DFT results

Compound, Space group, System, Functional, Remark, Result
AlCoNb, "I4mm, No. 107", "tungsten substituting for niobium (W_Nb), site fraction 1/9", HSE06, -, density of states within about 0.4 eV of the Fermi energy 0.321 states/eV per atom; spin polarisation in the vicinity of the Fermi level -2.96 %; net spin magnetic moment per cell 15.22 Bohr magnetons; largest local magnetic moment (spin contribution) 1.790 Bohr magnetons
C30H18, P21/c, at 2 GPa, rVV10, doubtful, electron effective mass 1.77 m₀